| formula | symmetry | functional | result |
|---|---|---|---|
| orthorhombic BaSn2O3 | Pnna | r2SCAN meta-GGA | mean Bader charge (Ba) 1.60 e; mean Bader charge (Sn) 1.25 e; mean Bader charge (O) -1.37 e |
| tetragonal FrBi4F13 | I-4 | r2SCAN meta-GGA | mean Bader charge (Fr) 0.96 e; mean Bader charge (Bi) 2.26 e; mean Bader charge (F) -0.77 e |
| FeCl3F4 | P-1 | r2SCAN+U+rVV10 | mean Bader charge (Fe) 2.15 e; mean Bader charge (Cl) 0.22 e; mean Bader charge (F) -0.70 e |
| triclinic C14H18N2OS | P-1 | r2SCAN+rVV10 | mean Bader charge (C) 0.19 e; mean Bader charge (H) 0.07 e; mean Bader charge (O) -1.17 e; mean Bader charge (N) -1.30 e; mean Bader charge (S) -0.11 e |